Calculated properties

A vacancy–H defect pair (v_Hf–H_i) in monoclinic HfO2 was studied in r²SCAN, where its transition level above valence band (-1/-3) equals 0.96 eV.